r²SCAN run on PuRuB4 in No. 65 finished: bulk modulus K = 231 GPa
GGA-PBEsol run on HgZn3Se2Te2 in No. 160 finished: bulk modulus K = 52 GPa
r2SCAN+rVV10 run on CuC6O4N6H4 in No. 14 finished: bulk modulus K = 25 GPa
PET-OMat-S (machine-learned potential) run on Hf4CoNi3Ge4 in No. 121 finished: bulk modulus K = 149 GPa
r2SCAN+rVV10 run on Cu2SiSe3 in No. 9 finished: bulk modulus K = 76 GPa
r²SCAN run on PdGaO2 in No. 194 finished: bulk modulus K = 190 GPa
r2SCAN+rVV10 run on V4MoSe9S in No. 160 finished: bulk modulus K = 45 GPa
GGA-PBEsol run on NiAu5Sn6 in R-3 finished: bulk modulus K = 94 GPa
r2SCAN+U run on Na3TiCl6 in P21/c finished: bulk modulus K = 25 GPa
r²SCAN run on CoIn2 in No. 140 (remark: doubtful) finished: bulk modulus K = 101 GPa
r²SCAN run on MnPd5Ag2 in No. 139 finished: bulk modulus K = 149 GPa
PET-OMat-S (machine-learned potential) run on In4AlP4Bi in No. 44 finished: bulk modulus K = 54 GPa
GGA-PBEsol run on W2CrMn in Fm-3m finished: bulk modulus K = 309 GPa
PET-OMAD-S (machine-learned potential) run on Mg2AuRh in P4/mmm finished: bulk modulus K = 108 GPa
r²SCAN run on Zr8Ru3Zn in No. 89 finished: bulk modulus K = 121 GPa
r²SCAN run on SrZr4N6 in No. 63 finished: bulk modulus K = 186 GPa
r²SCAN run on Ca2FeN2 in C2/m finished: bulk modulus K = 80 GPa
MACE-MPA-0 (machine-learned potential) run on V7Ir in No. 139 finished: bulk modulus K = 211 GPa
r²SCAN run on Nb2RhIr3 in No. 65 finished: bulk modulus K = 297 GPa
r²SCAN run on Lu2Sc6MgIr9 in No. 148 finished: bulk modulus K = 172 GPa
SevenNet-l3i5 (machine-learned potential) run on Mo2Al3 in No. 12 (remark: doubtful: it relaxed to a cell whose proportions differ from the given one's by over 8%) finished: bulk modulus K = 131 GPa
r²SCAN run on CaNiSn in No. 14 finished: bulk modulus K = 58 GPa
r²SCAN run on luzonite Ga3AlAs4 in P-43m finished: bulk modulus K = 73 GPa
r2SCAN+U run on SmCoB5O10 in No. 14 finished: bulk modulus K = 165 GPa
r²SCAN run on Y2Pt4AgAl3 in No. 115 finished: bulk modulus K = 135 GPa
MACE-MPA-0 (machine-learned potential) run on aluminium sulphide in No. 109 finished: bulk modulus K = 32 GPa
PET-MAD-S 1.6 (machine-learned potential) run on BaPdAgSb2 in No. 129 finished: bulk modulus K = 64 GPa
r²SCAN run on Sr5B4TeO14 in No. 128 finished: bulk modulus K = 86 GPa
r²SCAN run on Ta4Nb5Au in P4/mmm finished: bulk modulus K = 190 GPa
r2SCAN+rVV10 run on C20H15AuN2Sn in No. 15 finished: bulk modulus K = 15 GPa
r2SCAN+rVV10 run on Ta2PtTe6 in C2/m finished: bulk modulus K = 38 GPa
r2SCAN+rVV10 run on La3As2Se in No. 71 finished: bulk modulus K = 74 GPa